MACE-MPA-0+D3(BJ) (machine-learned potential) run on CaMg₂S₃ [P3̄m1] finished: elastic constant C44 = 55.39 GPa, Poisson's ratio (Hill average) = 0.229, longitudinal speed of sound in a polycrystal = 7.202 km/s, transverse speed of sound in a polycrystal = 4.271 km/s, elastic Debye temperature = 530.1 K
MEAM (force field) run on MnFeCo2 [P4/mmm] finished: elastic constant C44 = 129.5 GPa, Poisson's ratio (Hill average) = 0.361
DFT-r2SCAN run on Sr₃Mg₂Ag₂Sb₄ [P3̄m1], in the Sr₃Mg₂Ag₂As₄ lattice finished: elastic constant C44 = 45.07 GPa, Poisson's ratio (Hill average) = 0.296, longitudinal speed of sound in a polycrystal = 4.835 km/s, transverse speed of sound in a polycrystal = 2.603 km/s, elastic Debye temperature = 295.6 K
SOGGA run on Pb₅SnSe₃S₃ [P4/mmm] finished: elastic constant C44 = 16.35 GPa, Poisson's ratio (Hill average) = 0.279, longitudinal speed of sound in a polycrystal = 3.566 km/s, transverse speed of sound in a polycrystal = 1.976 km/s, elastic Debye temperature = 220.4 K